When Ce2 In1 Pd2 (space group No. 127) is calculated with r2SCAN, the magnetisation is 0.19 T.
When Ca1 F4 Ni1 (space group No. 140) is calculated with r2SCAN+U, the magnetisation is 0.31 T.
When Al1 La2 Zn3 (space group No. 44) is calculated with r2SCAN, the magnetisation is 0.11 T and the spin polarisation at Fermi level is 21 %.
We ran r2SCAN on Ba2 Cd1 O6 Ru1 (space group No. 12) and found that its magnetisation is 0.16 T and its spin polarisation at Fermi level is 100 %.
We ran r2SCAN on Ce1 Ge2 Li1 (space group No. 62) and found that its magnetisation is 0.15 T and its spin polarisation at Fermi level is -3 %.
We ran r2SCAN+rVV10 on Br6 Rb1 Ru1 Zn1 (space group No. 149) and found that its magnetisation is 0.041 T.
When Cr3 Na3 Se8 Ti1 (space group No. 166) is calculated with r2SCAN, the magnetisation is 0.32 T.
When Cu1 Li1 O4 Sb1 (space group No. 74) is calculated with r2SCAN, the magnetisation is 0.15 T.
When CoNi9Zn2 (space group P4/mmm) is calculated with r2SCAN, the magnetisation is 0.64 T and the spin polarisation at Fermi level is -52 %.
When Ba12InSi5 (space group Immm) is calculated with r2SCAN, the magnetisation is 0.015 T and the spin polarisation at Fermi level is -65 %.
When Hf2MnFe (space group Fm-3m) is calculated with r2SCAN, the magnetisation is 0.63 T and the spin polarisation at Fermi level is -36 %.